DFT results

Calculations on SrFe₂Si₂O₈ [No. 147] with r2SCAN+U yield a largest atomic moment of 3.77 μB, a magnetisation of 0.00 T and a lead of parallel spins over the best other order of -3 meV per magnetic atom.
With r2SCAN+rVV10, we obtain for YNiGa₄Ge₂ [No. 166] a share of sunlight that a flat surface absorbs of 45 %, a plasmonic quality −ε1/ε2 at 633 nm of 0.00 and a reflectance at 633 nm of 56 %.